{"compound": "lanthanum lutetium oxide (LaLuO₃)", "space_group": "P-3m1, #164", "method": "DFT (PBEsol)", "unit cell volume [Å³]": 140.0, "number of atoms in the cell": 10}
{"compound": "Ag₂HgSiS₂Te₂", "space_group": "C2, #5", "method": "r2SCAN meta-GGA", "unit cell volume [Å³]": 422.2, "number of formula units Z": 2}
{"compound": "C₂₄H₂₀ClNO₂Se₂", "space_group": "P-1, #2", "method": "rVV10", "unit cell volume (100 atoms) [Å³]": 1072, "volume per atom [Å³]": 10.72}
{"compound": "tetragonal diiron boride", "space_group": "I4/mcm, #140", "method": "DFT (PBEsol)", "unit cell volume [Å³]": 103.3, "number of formula units Z": 4}